Formula; Theory; Theoretical energy band gap [eV]
α-dibasic lead sulfate; DFT-HSE06; 3.88